Computed values

monoclinic CaYO2(O2) (Cm, #8) was studied in r²SCAN, where its calculated density equals 3.84 g/cm^3, its E_hull (compound itself excluded from the hull) equals 104 meV per atom and its crystal binding energy relative to isolated atoms equals 5.52 eV atom⁻¹.

Within r²SCAN+U, monoclinic CaMg6V5O12 (Cm, #8) is found to have a calculated density of 4.39 g/cm^3 and an E_hull (compound itself excluded from the hull) of 35 meV per atom.

BiHf3N2 (P63/mmc) was studied in r²SCAN, where its calculated density equals 13.77 g/cm^3, its E_hull (compound itself excluded from the hull) equals 204 meV per atom, its crystal binding energy relative to isolated atoms equals 6.32 eV atom⁻¹ and its DOS(EF) equals 0.28 per eV per atom.

As measured, TiO2 (Pnma) has a density of 3.87 g/cm³ (TiO2-R (ramsdellite)). As measured, TiO2 (phase not stated) has a cohesive energy of 6.59 eV per atom (atomization enthalpy at 298 K, from measured heats, thermochemical cycle). Within r²SCAN+rVV10, ramsdellite-type titanium dioxide is found to have a calculated density of 3.98 g/cm^3, an E_hull (compound itself excluded from the hull) of 63 meV per atom and a crystal binding energy relative to isolated atoms of 6.86 eV atom⁻¹.

Within r²SCAN, triclinic Ga2MoO5 (P-1, #2) is found to have a calculated density of 5.80 g/cm^3, an E_hull (compound itself excluded from the hull) of 105 meV per atom and a crystal binding energy relative to isolated atoms of 5.18 eV atom⁻¹.

monoclinic Pt2TeSe4 (C2/m, #12) (spin-paired calculation) was studied in r²SCAN+rVV10, where its calculated density equals 8.72 g/cm^3, its crystal binding energy relative to isolated atoms equals 4.01 eV atom⁻¹ and its DOS(EF) equals 0.096 per eV per atom.

Ag4Bi2O5 (Pnna) was studied in r²SCAN+rVV10, where its calculated density equals 8.79 g/cm^3, its E_hull (compound itself excluded from the hull) equals 7 meV per atom and its crystal binding energy relative to isolated atoms equals 3.61 eV atom⁻¹.

Within r²SCAN, hexagonal SrPd3Tl2 (P6/mmm, #191) is found to have a calculated density of 10.30 g/cm^3, an E_hull (compound itself excluded from the hull) of 23 meV per atom, a crystal binding energy relative to isolated atoms of 3.50 eV atom⁻¹ and a DOS(EF) of 0.24 per eV per atom.

cubic GaAl3 (Pm-3m, #221) was studied in r²SCAN, where its calculated density equals 3.88 g/cm^3, its E_hull (compound itself excluded from the hull) equals 57 meV per atom, its crystal binding energy relative to isolated atoms equals 3.35 eV atom⁻¹ and its DOS(EF) equals 0.42 per eV per atom.

Within r²SCAN, monoclinic Y6N5F (C2/m, #12) is found to have a calculated density of 5.86 g/cm^3, an E_hull (compound itself excluded from the hull) of 19 meV per atom, a crystal binding energy relative to isolated atoms of 6.24 eV atom⁻¹ and a DOS(EF) of 0.21 per eV per atom.

Within a learned potential, SiYTiON glass (27.4 at.% Si, 5.8 at.% Y, 2.9 at.% Ti, 53 at.% O and 10.9 at.% N) is found to have a mass density (ρ) of 2.919 g/cm^3, a number of atoms per unit volume of 72.54 atoms/nm³ and an average cation CN of 4.412.

Experiment gives TiV2O5 (C2/c) a density of 4.536 g/cm³ (berdesinskiite, from X-ray cell). berdesinskiite (TiV2O5) was studied in r²SCAN+U, where its calculated density equals 4.54 g/cm^3.